Simulation summary

Compound & Method & Remark & Valence offset (film less substrate) [eV] & Conduction offset (film less substrate) [eV] \\
\hline
F-43m InP(110) on P63/mmc SrIn2P2(10-10) & r2SCAN+rVV10 with HSE06 band edges & - & -1.45 & -1.08 \\
orthorhombic GeSe (001) deposited on orthorhombic BaSiN2 (010) & r2SCAN+rVV10 with HSE06 band edges & - & -0.722 & -3.53 \\
HfO2 (010) [Pbca] deposited on trigonal La2O3 (01-11) & r2SCAN+rVV10 with HSE06 band edges & - & -0.895 & -0.159 \\
orthorhombic K2S3 (100) deposited on rhombohedral B (11-20) & r2SCAN+rVV10 with HSE06 band edges & - & -1.27 & -0.96 \\
R-3m CaCN2(01-12) on F-43m AlP(100) & r2SCAN+rVV10 with HSE06 band edges & - & -1.63 & 0.96 \\
tetragonal HgCdTe2 (100) [zincblende (110)] deposited on tetragonal InGaSb2 (100) [zincblende (110)], fit 3 & HSE06 & not checked against measurements & -0.61 & -0.27 \\
cubic CdSe (110) deposited on tetragonal CdSnAs2 (110) & HSE06 & not checked against measurements & -0.89 & 0.31 \\
orthorhombic La2TiO5 (001) deposited on orthorhombic BaSiN2 (010) & r2SCAN+rVV10 with HSE06 band edges & - & -2.99 & -2.03 \\
B3 BeTe (110) deposited on tetragonal AlInP2 (100) [zincblende (110)], fit 2 & HSE06 & not checked against measurements & 0.44 & 0.64 \\
F-43m BeS(100) on P63/mmc LiNbO2(0001) & r2SCAN+rVV10 with HSE06 band edges & - & -1.65 & 0.07 \\
orthorhombic Ba2ZnBi2 (010) deposited on cubic MgS (100) & r2SCAN+rVV10 with HSE06 band edges & - & 2.69 & -1.12 \\
cubic GaP (110) deposited on cubic Ca3SnO (110) & r2SCAN+rVV10 with HSE06 band edges & - & -1.84 & 0.13 \\